Calculated properties

- Ba₃P in No. 162: r²SCAN+rVV10 density 3.43 g/cm³, energy above competing phases 63 meV/atom, cohesive energy 3.29 eV/atom, states at Fermi level 1.01 per eV per atom
- NbV7O8 in I-42m: HSE06 volume 10 Å³ per atom